{"formula": "NaCl-type scandium monoselenide", "xc": "LDA", "volume of the conventional unit cell [Å³]": 153.1, "number of formula units Z": 4}
{"formula": "CaF2-type platinum dialuminide", "xc": "PBEsol", "conventional cell volume (12 atoms) [Å³]": 205.0, "volume per atom [Å³]": 17.09}
{"formula": "cubic perovskite lead zirconate", "xc": "SevenNet-l3i5 (machine-learned potential)", "cell volume V [Å³]": 74.61, "number of atoms in the cell": 5}
{"formula": "InGaPAs", "sg": "Pmm2", "xc": "PBEsol", "cell volume V [Å³]": 95.77, "number of formula units Z": 1}
{"formula": "BiVO4", "sg": "P-43m", "xc": "r2SCAN", "unit cell volume [Å³]": 410.6, "number of atoms in the cell": 24}
{"formula": "CaCdO2", "sg": "P4/mmm", "xc": "PBE", "cell volume [Å³]": 55.22, "number of formula units Z": 1}
{"formula": "Sr2Ir2SnSi", "sg": "P4mm", "xc": "HSE06", "remark": "doubtful: it relaxed to a cell whose proportions differ from the given one's by over 8%", "cell volume [Å³]": 152.1, "number of formula units Z": 1}
{"formula": "MnAl", "sg": "P4/mmm", "xc": "PET-OMat-S (machine-learned potential)", "unit cell volume [Å³]": 26.59, "number of formula units Z": 1}
{"formula": "MgTiO3", "sg": "R-3c", "xc": "PBEsol", "cell volume V (hexagonal axes, 30 atoms) [Å³]": 305.4}
{"formula": "Cu2NiAl", "sg": "Fm-3m", "xc": "optB88-vdW", "volume of the unit cell (Z = 4) [Å³]": 193.5}
{"formula": "Cu4SnPb7", "sg": "P-43m", "xc": "PBEsol", "unit cell volume (Z = 1) [Å³]": 290.1, "volume per atom [Å³]": 24.17}
{"formula": "Mn5Si3-type Y5Si3", "xc": "SevenNet-0 (machine-learned potential)", "conventional cell volume (16 atoms) [Å³]": 395.8, "volume per atom [Å³]": 24.74}
{"formula": "Rh5Pt4", "sg": "I4/mmm", "xc": "PBEsol", "volume of the unit cell [Å³]": 255.1, "number of formula units Z": 2}
{"formula": "Be8HfZr3", "sg": "Fmmm", "xc": "r2SCAN", "unit cell volume (48 atoms) [Å³]": 647.9}
{"formula": "Cd2SeTe", "sg": "R3m", "xc": "PET-MAD-S 1.6 (machine-learned potential)", "cell volume (hexagonal axes) [Å³]": 384.3, "number of formula units Z": 3}
{"formula": "Y5SiSe4", "sg": "I4/m", "xc": "MACE-MPA-0 (machine-learned potential)", "cell volume V [Å³]": 486.3, "number of formula units Z": 2}